[DFT-r2SCAN] BiTiS2 (space group P2/c): energy above hull = 33 meV/atom, cohesive energy = 4.31 eV/atom, states at Fermi level = 0.56 per eV per atom, unenhanced Sommerfeld coefficient = 5.24 mJ/(mol K²), density = 6.05 g/cm³, formation energy with spin-orbit coupling = -1.096 eV/atom
[DFT-r2SCAN] ZrSb (space group Cmcm): energy above hull = 0.0 meV/atom, cohesive energy = 4.93 eV/atom, states at Fermi level = 0.63 per eV per atom, unenhanced Sommerfeld coefficient = 2.96 mJ/(mol K²), density = 7.44 g/cm³, formation energy with spin-orbit coupling = -0.815 eV/atom
[DFT-r2SCAN] Cu5Ge2 (space group Cmcm): energy above hull = 73 meV/atom, cohesive energy = 3.82 eV/atom, states at Fermi level = 0.34 per eV per atom, unenhanced Sommerfeld coefficient = 5.53 mJ/(mol K²), density = 8.29 g/cm³
[DFT-r2SCAN] ScCo2B6 (space group Immm): energy above hull = 80 meV/atom, cohesive energy = 6.04 eV/atom, states at Fermi level = 0.30 per eV per atom, unenhanced Sommerfeld coefficient = 6.39 mJ/(mol K²), density = 5.04 g/cm³
[DFT-r2SCAN] YCo2Si4 (space group Pnma): energy above hull = 92 meV/atom, cohesive energy = 5.13 eV/atom, states at Fermi level = 0.24 per eV per atom, unenhanced Sommerfeld coefficient = 3.92 mJ/(mol K²), density = 5.46 g/cm³
[DFT-r2SCAN] Sr2Mg2Zn (space group C2/c): energy above hull = 57 meV/atom, cohesive energy = 1.79 eV/atom, states at Fermi level = 0.70 per eV per atom, unenhanced Sommerfeld coefficient = 8.30 mJ/(mol K²), density = 3.04 g/cm³
[DFT-r2SCAN] La5CoGe2 (space group Pbam): energy above hull = 8 meV/atom, cohesive energy = 4.61 eV/atom, states at Fermi level = 0.57 per eV per atom, unenhanced Sommerfeld coefficient = 10.72 mJ/(mol K²), density = 6.54 g/cm³
[DFT-r2SCAN] Ba2Ag5Au3 (space group Ibam): energy above hull = 59 meV/atom, cohesive energy = 3.23 eV/atom, states at Fermi level = 0.26 per eV per atom, unenhanced Sommerfeld coefficient = 6.1 mJ/(mol K²), density = 9.52 g/cm³, formation energy with spin-orbit coupling = -0.354 eV/atom